First-principles data

Formula, Symmetry, Theory, Result
Pt4Ca2P3, I-4m2, r²SCAN, E above hull 12 meV per atom; cohesion energy 5.18 eV atom⁻¹; DOS(EF) 0.58 per eV per atom; unenhanced Sommerfeld coefficient γ 12.24 mJ/(mol K²); ρ 9.86 g/cm^3; ΔEf with SOC -1.038 eV atom⁻¹
In3Ag2CuLa3, P-62m, r²SCAN, E above hull 15 meV per atom; cohesion energy 3.68 eV atom⁻¹; DOS(EF) 0.62 per eV per atom; unenhanced Sommerfeld coefficient γ 13.14 mJ/(mol K²); ρ 7.63 g/cm^3
TiZrSbAs, P-3m1, r²SCAN, E above hull 10 meV per atom; cohesion energy 4.93 eV atom⁻¹; DOS(EF) 0.36 per eV per atom; unenhanced Sommerfeld coefficient γ 3.36 mJ/(mol K²); ρ 6.71 g/cm^3; ΔEf with SOC -0.985 eV atom⁻¹
Sc2RhSi, Amm2, r²SCAN, E above hull 118 meV per atom; cohesion energy 5.42 eV atom⁻¹; DOS(EF) 0.66 per eV per atom; unenhanced Sommerfeld coefficient γ 6.24 mJ/(mol K²); ρ 5.10 g/cm^3
Sr2PdCu3Sn4, P-4m2, r²SCAN, E above hull 31 meV per atom; cohesion energy 3.68 eV atom⁻¹; DOS(EF) 0.42 per eV per atom; unenhanced Sommerfeld coefficient γ 9.8 mJ/(mol K²); ρ 7.00 g/cm^3; ΔEf with SOC -0.441 eV atom⁻¹
Cu3Ag, Pmmm, r²SCAN, E above hull 90 meV per atom; cohesion energy 3.55 eV atom⁻¹; DOS(EF) 0.28 per eV per atom; unenhanced Sommerfeld coefficient γ 2.60 mJ/(mol K²); ρ 9.56 g/cm^3
CuPd6Fe5, Immm, r²SCAN, E above hull 19 meV per atom; cohesion energy 4.44 eV atom⁻¹; DOS(EF) 0.48 per eV per atom; unenhanced Sommerfeld coefficient γ 13.6 mJ/(mol K²); ρ 9.94 g/cm^3
BiInPt5, P4/mmm, r²SCAN, E above hull 56 meV per atom; cohesion energy 5.00 eV atom⁻¹; DOS(EF) 0.32 per eV per atom; unenhanced Sommerfeld coefficient γ 5.25 mJ/(mol K²); ρ 16.94 g/cm^3; ΔEf with SOC -0.200 eV atom⁻¹